DFT results

Zr$_{2}$TiSnO$_{8}$ in I$\bar{4}$m2, No. 119; PBE; cell volume V 313.6 Å³; number of atoms in the cell 24; volume per atom 13.07 Å³
BeCd$_{2}$Hg$_{2}$Se$_{5}$ in I$\bar{4}$m2, No. 119; r2SCAN; volume of the unit cell (Z = 2) 529.6 Å³